{"formula": "Br6Cu2Hg", "sg": "No. 15", "xc": "r²SCAN+U+rVV10", "d_NN(Cu–Br) [Å]": 2.37, "d_NN(Hg–Br) [Å]": 2.60}